| Compound | Space group | Method | Remark | Result |
|---|---|---|---|---|
| GaNTi2 | R3m, rhombohedral | DFT (LDA) | - | unit cell volume (hexagonal axes) 148.3 Å³; number of formula units Z 3 |
| As4GeSe8 | F-43m, cubic | r²SCAN+rVV10 | - | volume of the unit cell (Z = 4) 1322 Å³; volume per atom 25.42 Å³ |
| F8Hg2InRb | P-1, triclinic | DFT-r2SCAN | - | volume of the conventional unit cell 202.7 Å³; number of atoms in the cell 12 |
| Nb4CN | Cmmm | DFT-PBEsol | - | volume of the conventional unit cell 164.3 Å³; number of formula units Z 2 |
| AgPdZr4 | Cmmm, orthorhombic | DFT-r2SCAN | - | unit-cell volume (12 atoms) 247.9 Å³ |
| CdAt2 | R-3m | HSE06+D3 | - | unit cell volume (hexagonal axes) 358.3 Å³; number of formula units Z 3 |
| AuBiNa4S4 | C2/m, monoclinic | DFT-PBEsol | - | unit cell volume 479.2 Å³; number of formula units Z 2 |
| ClMn2P | P3m1, trigonal | DFT-PBEsol | not the ground state | cell volume (Z = 1) 64.56 Å³; volume per atom 16.14 Å³ |
| NaPO3 | P-1 | DFT-r2SCAN | - | unit cell volume (30 atoms) 377.4 Å³ |
| PtZrTaNbS8 | P2/m | PBE+D3(BJ) | - | unit cell volume 233.0 Å³; number of formula units Z 1 |
| AgCu | P21/m, monoclinic | PET-OMat-S (machine-learned potential) | - | volume of the unit cell 118.8 Å³; number of formula units Z 4; volume per atom 14.85 Å³ |
| CuNiPt2 | P4/mmm, tetragonal | DFT-r2SCAN | - | volume of the conventional unit cell (Z = 1) 53.20 Å³; volume per atom 13.30 Å³ |
| GaTcTi2 | Fm-3m, cubic | DFT-r2SCAN | - | unit cell volume (16 atoms) 241.9 Å³ |
| Cl3H4NPb | Pnma, orthorhombic | r²SCAN+rVV10 | - | volume of the conventional unit cell (36 atoms) 591.5 Å³ |
| SrPbSn2O6 | I-42m | LAK | - | unit-cell volume 271.9 Å³; number of atoms in the cell 20 |
| CsAg5Te3 | P42/mnm | BLYP | it relaxed far from the starting structure | volume of the conventional unit cell 1190 Å³; number of atoms in the cell 36 |
| AlCd11Fe2 | Cm, monoclinic | DFT-r2SCAN | - | volume of the unit cell 563.2 Å³; number of atoms in the cell 28 |
| η-Ni3Ti | P63/mmc, hexagonal | DFT-r2SCAN | - | cell volume V 182.1 Å³; number of atoms in the cell 16 |
| CuO7Y4 | C2/m, monoclinic | r²SCAN+U | - | unit cell volume (Z = 2) 309.1 Å³ |
| Au2InK2 | Immm, orthorhombic | DFT-r2SCAN | - | unit-cell volume 297.4 Å³; number of atoms in the cell 10 |
| BrMnSe15W7 | Cm, monoclinic | r²SCAN+rVV10 | - | cell volume V 1003 Å³; number of atoms in the cell 48; volume per atom 20.89 Å³ |
| NaH (sodium hydride) | P63/mmc, hexagonal | DFT-PBEsol | - | volume of the conventional unit cell 64.88 Å³; number of formula units Z 2 |
| CdPb2STe2 | I4/mmm, tetragonal | DFT-PBEsol | - | cell volume V 358.4 Å³; number of formula units Z 2; volume per atom 29.87 Å³ |
| Al3Ru2 | I4/mmm, tetragonal | PET-MAD-S 1.6 (machine-learned potential) | - | unit cell volume (Z = 2) 135.7 Å³; volume per atom 13.57 Å³ |
| BaSrZr2O6 | Pmm2 | SevenNet-0 (machine-learned potential) | - | unit cell volume 151.4 Å³; number of atoms in the cell 10 |
| LiNbO6W | R3, rhombohedral | DFT-r2SCAN | - | volume of the unit cell (hexagonal axes, 27 atoms) 314.3 Å³; volume per atom 11.64 Å³ |
| Al6AuPd5 | Cmmm, orthorhombic | DFT-r2SCAN | - | unit cell volume 347.8 Å³; number of atoms in the cell 24 |
| GaLuO3 | Cm, monoclinic | DFT-PBEsol | - | conventional cell volume (Z = 4) 247.0 Å³ |
| Mo3Au | Fm-3m | MACE-MPA-0 (machine-learned potential) | - | unit cell volume (16 atoms) 263.1 Å³ |
| H (hydrogen) | P63/mmc, hexagonal | HSE06+D3 | doubtful: two programs disagree under rVV10 | volume of the conventional unit cell 42.77 Å³; number of atoms in the cell 4; volume per atom 10.69 Å³ |
| Au7In2Sb2Sn | C2/m, monoclinic | DFT-r2SCAN | - | volume of the conventional unit cell (24 atoms) 548.6 Å³ |
| MgFe2O4 (magnesium ferrite) | Imma, orthorhombic | r²SCAN+U | - | unit-cell volume (Z = 4) 294.0 Å³ |